First-principles data

r2SCAN gives Na$_2$Sc$_2$Bi$_2$O [I4/mmm] a first-neighbor distance r(Sc–O) of 2.22 Å, a first-neighbor distance r(Na–O) of 2.93 Å and a first-neighbor distance r(Sc–Bi) of 3.06 Å.
r2SCAN gives alpha-bismuth trioxide [P2$_1$/c] a centroid of the Bi-projected phonon DOS of 106 cm^-1 and a centroid of the O-projected phonon DOS of 344 cm^-1.
r2SCAN predicts that Sr$_2$Ag$_3$ [Cmcm] has an elastic stiffness C44 of 16.6 GPa, an elastic stiffness C55 of 19.7 GPa and an elastic stiffness C66 of 15.5 GPa.
r2SCAN with HSE06 band edges gives substitutional dysprosium on the scandium site in Sc$_4$C$_3$ [I-43d] (Δμ at the growth limit of lowest defect ΔH$_f$) a formation energy E$_f$ of the defect with charge 0 for a Fermi level at the top of the valence band of 0.42 eV.
r2SCAN gives ZnBeSe2 [Pmn21] an elastic stiffness C44 of 34.7 GPa, an elastic stiffness C55 of 31.7 GPa and an elastic stiffness C66 of 40.3 GPa.
HSE06 gives substitutional chromium on the yttrium site in YPS$_4$ (yttrium thiophosphate) [I4$_1$/acd] (on the 8a site, fractional coordinates 0, 0.25, 0.38) (remark: further charges may be stable) a (0/−1) acceptor level above the valence band of 1.39 eV, a (0/−1) acceptor level below the conduction band of 1.81 eV, a (−1/−3) transition level above the valence band of 3.17 eV and a (−1/−3) transition level below the conduction band of 0.04 eV.
r2SCAN with HSE06 band edges gives an oxygen-on-fluorine antisite defect in tetragonal yttrium oxide fluoride (remark: further charges may be stable) a PL band width W(300 K) for electron capture by the 0 state of 0.72 eV.
r2SCAN predicts that CuSr2TeO6 [I4/m, no. 87] has an elastic stiffness C16 of 7.6 GPa.
HSE06 predicts that LaInO3 [P63/mmc] has a calculated energy band gap of 3.66 eV.
r2SCAN gives EuPdSi$_3$ [I4mm] a ħω_p of 4.31 eV, a Fermi velocity v$_F$ (rms) of 5.52 ×10⁵ m/s, a bulk resistivity × electron mean free path of 15.4 ×10⁻¹⁶ Ω m², a lowest plasma frequency ω$_p$ of 3.32 eV, a largest principal plasma frequency of 4.72 eV and a resistivity–mean free path product along the best axis of 13.3 ×10⁻¹⁶ Ω m².
r2SCAN+rVV10 gives a-Ge$_{30}$Te$_{38}$Se$_{32}$ (at.%) (remark: a learned potential made the glass) a site-averaged Ge Born charge of 2.27 e, a site-averaged Se Born charge of -1.54 e and a site-averaged Te Born charge of -0.48 e.
r2SCAN+rVV10 predicts that C$_{13}$H$_7$ClN$_2$O$_2$ [P-1] has a Bader volume averaged over C sites of 9.5 Å3, a Bader volume averaged over H sites of 6.0 Å3, a Bader volume averaged over O sites of 17.7 Å3, a Bader volume averaged over N sites of 13.4 Å3 and a Bader volume averaged over Cl sites of 30.2 Å3.